Calculated properties

At the HSE06 level, Y4C2F (R-3m) shows a conventional cell volume (hexagonal axes, 21 atoms) of 400.7 Å³. At the vdW-DF3-opt1 level, wurtzite boron monoarsenide shows a unit-cell volume of 55.10 Å³ and a number of atoms in the cell of 4. At the r2SCAN level, Ti3Nd2O9 (P-3c1) shows a cell volume of 341.9 Å³ and a number of formula units Z of 2. According to r2SCAN, Fe2La3O7 (I4/mmm) has a unit cell volume (24 atoms) of 312.7 Å³. At the r2SCAN level, Zr3Ir3SiP2 (Pnma) shows a cell volume of 560.9 Å³ and a number of atoms in the cell of 36. At the HSE06 level, OsScSr2O6 (C2/m) shows a conventional cell volume (Z = 2) of 253.8 Å³. According to PBEsol, AlNO4 (P21) has a volume of the conventional unit cell (Z = 2) of 133.1 Å³ and a volume per atom of 11.10 Å³. At the vdW-DF-cx level, Ti2LiS4 (P-3m1) shows a conventional cell volume of 117.0 Å³ and a number of atoms in the cell of 7. At the r2SCAN level, MoRbB3O8 (P1) shows a unit-cell volume of 199.4 Å³ and a number of formula units Z of 1. According to r2SCAN, Cd3Ba2P (P-3m1) has a conventional cell volume of 205.1 Å³ and a number of atoms in the cell of 6. According to r2SCAN, ZrPbSr2O5 (Ima2) has a volume of the conventional unit cell of 600.1 Å³, a number of formula units Z of 4 and a volume per atom of 16.67 Å³. At the PET-MAD-S 1.6 (machine-learned potential) level, Pb2CdSeTe2 (I4mm) shows a unit cell volume of 371.8 Å³ and a number of formula units Z of 2. According to N12, CuAlTi2 (P4/mmm) has a cell volume V (Z = 1) of 59.36 Å³. According to SevenNet-l3i5 (machine-learned potential), M'-yttrium orthotantalate (P2/c) has a unit cell volume (12 atoms) of 152.3 Å³. According to PBEsol, Ba3As2Bi (P-62m) has a unit-cell volume of 454.9 Å³, a number of atoms in the cell of 12 and a volume per atom of 37.91 Å³. According to r2SCAN, Pa2GaMnO8 (C2/m) has a volume of the unit cell of 310.1 Å³, a number of formula units Z of 2 and a volume per atom of 12.92 Å³.